Computed values

- Al₂TeO₆ (P3̄1m): HSE06 hybrid DFT unit cell volume (Z = 1) 82.64 Å³, volume per atom 9.182 Å³
- RbPaF₆ (Cmme): rVV10 conventional cell volume 612.1 Å³, number of formula units Z 4
- Hf₂MnVPt₄ (Cmmm): r²SCAN+rVV10 unit cell volume (Z = 2) 256.6 Å³, volume per atom 16.04 Å³
- GdAg₂Si₂ (I4/mmm): PET-OMat-S (machine-learned potential) cell volume V (Z = 2) 188.3 Å³
- Ti₂VIr (P4₂/mmc): r2SCAN meta-GGA volume of the unit cell (8 atoms) 118.8 Å³
- BaTiV2O8 (P-3m1): SevenNet-0 (machine-learned potential) cell volume (12 atoms) 196.4 Å³
- tin ditelluride (SnTe₂) (P6₃mc): r²SCAN+D3(BJ) volume of the conventional unit cell 190.3 Å³, number of atoms in the cell 6
- RuNiAgAl₂ (I4mm): MACE-MPA-0 (machine-learned potential) conventional cell volume (10 atoms) 143.3 Å³
- CsRbMg₂P₂ (P4mm): vdW-DF3-opt1 volume of the unit cell 161.9 Å³, number of atoms in the cell 6, volume per atom 26.98 Å³
- ScInGa₂O₆ (P3m1): GGA-PBEsol unit cell volume (10 atoms) 115.7 Å³, volume per atom 11.57 Å³
- Hg6S5Se (P31m): Stillinger-Weber (force field) volume of the conventional unit cell (12 atoms) 307.2 Å³, volume per atom 25.60 Å³
- Ti2Ni3Si (P63/mmc): GGA-PBE unit cell volume 152.0 Å³, number of formula units Z 2
- AgPtNiZn (I-4m2): PET-OMat-S (machine-learned potential) volume of the conventional unit cell 115.9 Å³, number of formula units Z 2, volume per atom 14.48 Å³
- LiCa₃N (Pm3̄m): r2SCAN meta-GGA unit cell volume 123.8 Å³, number of formula units Z 1
- Ba3YZr2O9 (P-3m1): r2SCAN meta-GGA cell volume (Z = 1) 234.9 Å³
- Sb₄Te₃ (R3̄m): r²SCAN+rVV10 unit-cell volume (hexagonal axes) 1352 Å³, number of formula units Z 6, volume per atom 32.18 Å³